Calculated properties

- Nb2MoRu (space group P4/mmm), neutral Ru-on-Mo antisite, 32-atom cell, from the pure elements: r2SCAN+SOC (remark: doubtful: it includes the strain energy of another functional's geometry) formation energy E_f -0.08 eV
- NaVS2F2 (space group P21/m): r2SCAN volume per atom 17.0 A^3/atom
- CdGaSbS (space group R3m), holes: HSE06 + SOC thermopower S with 1e+18 carriers/cm³ at 600 K 443 μV K⁻¹, thermopower S with 1e+19 carriers/cm³ at 600 K 254 μV K⁻¹, thermopower S with 1e+20 carriers/cm³ at 600 K 106 μV K⁻¹
- KLiSeCl6 (space group P312): r2SCAN+rVV10 EFG Vzz (K) -1.05 ×10²¹ V/m², K quadrupolar asymmetry parameter ηQ 0.00, magnitude of e²qQ/h at the K site 1.53 MHz, highest K NQR frequency 0.765 MHz, EFG Vzz (Li) 0.013 ×10²¹ V/m², Li quadrupolar asymmetry parameter ηQ 0.00
- KLa2TaO6 (space group C2/m), for T = 300 K: r2SCAN intragranular κ_lat along the a axis (grain size 100 nm) 2.8 W/m-K, κL along b in a single 100 nm grain 3.2 W/m-K, lattice thermal conductivity along the c axis within a single 100 nm grain 2.2 W/m-K
- vacancy-ordered double perovskite Rb2SnBr6 (space group Fm-3m), CB electrons: HSE06 + SOC thermopower S with 1e+18 carriers/cm³ at 900 K -498 μV K⁻¹, thermopower S with 1e+19 carriers/cm³ at 900 K -303 μV K⁻¹, thermopower S with 1e+20 carriers/cm³ at 900 K -130 μV K⁻¹
- MnAl2Sb2(PO4)6 (space group R-3): r2SCAN+U EFG Vzz (Mn) -5.22 ×10²¹ V/m², Mn quadrupolar asymmetry parameter ηQ 0.00, magnitude of e²qQ/h at the Mn site 41.7 MHz, highest Mn NQR frequency 12.5 MHz, EFG Vzz (Al) -0.075 ×10²¹ V/m², Al quadrupolar asymmetry parameter ηQ 0.00
- La2NiRu2 (space group Immm): r2SCAN interband ε2 at 0.5 eV 53, interband ε2 at 0.75 eV 30, interband ε2 at 1 eV 27, interband ε2 at 1.25 eV 25, interband ε2 at 1.5 eV 27, interband ε2 at 2 eV 31